Calculated properties

1. CuHgLi3S8SiSnZn in P1, no. 1: DFT-r2SCAN unit cell volume 332.0 Å³, number of atoms in the cell 16, volume per atom 20.75 Å³
2. TiW7 in Im-3m, no. 229: DFT-r2SCAN unit cell volume 253.1 Å³, number of formula units Z 2, volume per atom 15.82 Å³
3. Au3NbSe2Te2 in Cmm2, no. 35: r2SCAN+rVV10 conventional cell volume (Z = 2) 454.2 Å³, volume per atom 28.39 Å³
4. Bi3Rb3SSe3Te2 in Cm, no. 8: DFT-HSE06 conventional cell volume (Z = 2) 814.9 Å³
5. AgCsF5 in P2_1, no. 4: r2SCAN+rVV10 volume of the conventional unit cell (Z = 2) 242.9 Å³, volume per atom 17.35 Å³
6. C15O48SiTi8 in P1, no. 1: r2SCANh unit cell volume 849.6 Å³, number of formula units Z 1
7. SrLiSn in P-6m2: DFT (LDA) unit cell volume 78.70 Å³, number of formula units Z 1
8. GeO8TiZr2 in Cm, no. 8: rigid-ion Morse (force field) (remark: doubtful: it relaxed to a cell whose proportions differ from the given one's by over 8%) cell volume V 307.3 Å³, number of formula units Z 2, volume per atom 12.80 Å³
9. CaAl2PbSi in P3m1: PET-OMat-S (machine-learned potential) unit cell volume 123.5 Å³, number of formula units Z 1, volume per atom 24.70 Å³
10. LaPt in P63/mmc: DFT-r2SCAN unit-cell volume 106.6 Å³, number of atoms in the cell 4
11. Ti5V in P-62m: DFT-PBEsol unit cell volume (Z = 1) 96.65 Å³
12. gillespite (BaFeO10Si4): r2SCAN+D3 (remark: D3 may have made this false) conventional cell volume 910.1 Å³, number of formula units Z 4
13. MgSe3SiTeTl2 in Cm, no. 8: DFT-PBEsol unit cell volume 428.9 Å³, number of atoms in the cell 16
14. Al3InGa2As6 in P1: DFT-PBEsol cell volume 285.0 Å³, number of atoms in the cell 12
15. ZnInAlSeTe3 in P1: HSE12 unit cell volume (Z = 1) 215.6 Å³, volume per atom 30.79 Å³
16. GaRu4Ta2Tm in P4/mmm, no. 123: DFT-r2SCAN unit cell volume 125.6 Å³, number of atoms in the cell 8